Simulation summary

tin(IV) sulfide (SnS2) in R-3m, #166 | r²SCAN+rVV10 | volume 23.1 Å³ per atom
Sr2CrO3H in Immm, #71 | SevenNet-l3i5 (machine-learned potential) (remark: not the ground state) | volume 13.2 Å³ per atom